We ran DFT-PBEsol on Ba1 Cr1 Cu1 S3 (P2_1/m, monoclinic) (remark: other calculations of this phase find no net moment) and found that its magnetic moment is 2.98 μB per formula unit.

When O3 Ti1 Y1 (P3m1, trigonal) is calculated with DFT-PBE (remark: another spin order may be lower), the magnetic moment is 1.00 μB/formula unit.

When Be2 Ni1 Tm1 (R-3m, rhombohedral) is calculated with DFT-PBE (remark: 4f moments left out), the total magnetic moment is 0.00 μB/formula unit.

When Ac2 Mg1 O6 Ti1 (R-3, rhombohedral) is calculated with DFT-r2SCAN, the magnetic moment is 0.00 μB per formula unit.

We ran DFT-PBEsol on Co2 Fe3 Pt1 (P-3m1, trigonal) (remark: another spin order may be lower) and found that its net magnetic moment per formula unit is 12.12 μB.

We ran DFT-r2SCAN on Nb1 Ni12 Sb3 (P4/mmm, tetragonal) and found that its net magnetic moment per formula unit is 0.00 μB.

We ran DFT-r2SCAN on Nb2 O5 Tl1 (Pnma, orthorhombic) and found that its net moment is 0.00 μB per formula unit.

We ran r2SCAN+D4 on Ba3 Se5 V1 (I4/mcm, tetragonal) (remark: the magnetic order is undecided) and found that its total spin moment is 1.00 μB/formula unit.

When F6 Ga1 Li1 Pd1 (P-31c, trigonal) is calculated with DFT-PBE, the total spin moment is 0.00 μB/formula unit.

When D03 triiron aluminide is calculated with DFT-HSE06, the total magnetic moment is 8.49 μB per formula unit.

When Bi1 Ca1 Cl1 O2 (I4mm, tetragonal) is calculated with DFT-r2SCAN, the total spin moment is 0.00 μB/formula unit.

We ran r2SCAN+rVV10 on Fe4Co3Pt (P4/mmm) (remark: another spin order may be lower) and found that its total magnetic moment per formula unit is 18.49 μB.